Simulation summary

G0W0 from r2SCAN (with r2SCAN's spin-orbit coupling added) run on As2CdGeK (P-1) finished: calculated direct bandgap E_g,dir (G0W0 with SOC) = 1.57 eV, calculated G0W0+SOC direct–fundamental gap difference = 0.11 eV
G0W0 from r2SCAN (with r2SCAN's spin-orbit coupling added) run on KZnGa3P4 (R3m) finished: calculated direct bandgap E_g,dir (G0W0 with SOC) = 1.67 eV, calculated G0W0+SOC direct–fundamental gap difference = 0.00 eV